With r2SCAN, we obtain for hexagonal Hf2CuAl3 intermetallic (P63/mmc) a R at λ = 450 nm of 51 %, a R at λ = 550 nm of 54 %, a R at λ = 633 nm of 54 % and a R at λ = 650 nm of 54 %.